## lanthanum yttrium scandium oxide (LaY₃Sc₄O₁₂) (space group Pm)
derived from a search for surface states (r2SCAN) results
surface band gap as a percentage of the bulk gap at the semi-local level: 87 %